DFT results

When Ta on Al's site in alpha-Al2O3 in R-3c is calculated with r2SCAN with HSE06 band edges, the 300 K emission peak width (FWHM) for capture of a VBM hole by the +1 charge state is 0.80 eV.

When LaFeGe2O7 in P21/c is calculated with r2SCAN+U shifted to the HSE06 gap, the refractive index in the long-wavelength limit is 1.90, the high-frequency dielectric constant ε_∞ is 3.61, the index of refraction n for 589 nm light is 1.94, the static electronic birefringence is 0.087, the optical anisotropy Δn (589 nm) is 0.099 and the Abbe number V_d is 30.